First-principles data

r2SCAN predicts that Sr5W2N7 (P-1) has a volume of the conventional unit cell (Z = 2) of 505.7 Å³.
PBEsol predicts that CuAl7 (P4/mmm) has a volume of the conventional unit cell of 123.2 Å³, a number of atoms in the cell of 8 and a volume per atom of 15.40 Å³.
PBEsol predicts that ordered SrAl0.5In0.5Sn (P63mc) has a volume of the conventional unit cell (12 atoms) of 348.4 Å³.
PET-OMat-S (machine-learned potential) predicts that CoAu6 (R-3m) has a volume of the conventional unit cell (hexagonal axes) of 359.4 Å³ and a number of atoms in the cell of 21.
r²SCAN+D3(BJ) predicts that In3AlN4 (R3m) has a volume of the conventional unit cell (hexagonal axes) of 340.2 Å³ and a number of formula units Z of 3.
revPBE+D3 predicts that X2-yttrium orthosilicate (C2/c) has a volume of the conventional unit cell of 858.2 Å³ and a number of formula units Z of 8.
r2SCAN gives YNiP (P-6m2) a volume of the conventional unit cell of 50.73 Å³, a number of formula units Z of 1 and a volume per atom of 16.91 Å³.
PBEsol predicts that Ti8In (I4/mmm) has a volume of the conventional unit cell (Z = 2) of 307.0 Å³ and a volume per atom of 17.05 Å³.
r²SCAN+U predicts that FeCrF6 (R-3) has a volume of the conventional unit cell (hexagonal axes) of 289.0 Å³, a number of formula units Z of 3 and a volume per atom of 12.04 Å³.
PET-OMat-S (machine-learned potential) predicts that Cu3Au-type Mg3In has a volume of the conventional unit cell of 90.31 Å³ and a number of formula units Z of 1.
r²SCAN+rVV10 predicts that RbK2As (Fm-3m) has a volume of the conventional unit cell (16 atoms) of 525.0 Å³ and a volume per atom of 32.81 Å³.
r2SCAN predicts that ordered KMg0.5Zn0.5As (P-4m2) has a volume of the conventional unit cell (6 atoms) of 152.0 Å³.
r²SCAN+rVV10 predicts that K3NaMg2Si2O8 (Pca21) has a volume of the conventional unit cell (64 atoms) of 891.5 Å³.
r2SCAN predicts that SrScZrAs3 (P21/m) has a volume of the conventional unit cell of 282.1 Å³, a number of formula units Z of 2 and a volume per atom of 23.51 Å³.
PBE predicts that Lu2MnCrC4 (Pmmn) has a volume of the conventional unit cell (16 atoms) of 180.2 Å³ and a volume per atom of 11.26 Å³.
rVV10 predicts that GdRh2Si2 (I4/mmm) has a volume of the conventional unit cell of 169.5 Å³ and a number of formula units Z of 2.